Computed values

r2SCAN+U run on cubic Ba2IrMnO6 [Fm-3m, #225], 300 K finished: frequency below which heat is carried in 100 nm grains (50%) = 75 cm-1, frequency below which heat is carried in 100 nm grains (90%) = 229 cm-1
vdW-DF2 run on cubic cerium hexaboride (CeB6) [Pm-3m, #221] finished: elastic constant C33 = 440 GPa, elastic constant C44 = 86.8 GPa, elastic constant C66 = 86.8 GPa; vs experiment: C44 = 81 GPa (single crystal, 200 K, ultrasonic)
r2SCAN meta-GGA run on Ti8Ir2Ga [C2/m] finished: net moment = 0.00 μB/atom
GW (G0W0 from r2SCAN) run on orthorhombic BCsNa2O3 [Pmmn, #59] finished: theoretical band gap = 6.64 eV
r2SCAN meta-GGA run on cubic FeGaNbRu [F-43m, #216] finished: mean Bader charge (Nb) = 1.19 e, mean Bader charge (Fe) = -0.30 e, mean Bader charge (Ru) = -1.06 e, mean Bader charge (Ga) = 0.16 e
vdW-DF-cx run on monoclinic AsO16P3Sb4 [Cm, #8] finished: density = 4.56 g/cm³, energy above competing phases = 4 meV/atom
r2SCAN+rVV10 run on monoclinic C10H10CdCl2N2 [P21/c, #14] finished: field gradient Vzz (Cl) = -6.26 ×10²¹ V/m², field gradient's asymmetry (Cl) = 0.10, quadrupole coupling size (Cl) = 12.4 MHz, highest NQR line (Cl) = 6.19 MHz
r2SCAN+rVV10 run on cubic Br6ClCs2Sb [Fm-3m, #225], 121Sb Mössbauer effect finished: isomer shift against InSb (Sb) = 0.25 mm/s, quadrupole coupling (Sb) = 0.00 mm/s